Calculated properties

Co₇Ti (space group P6̄m2, hexagonal); PBEsol (remark: doubtful); formation energy: -0.09 eV per atom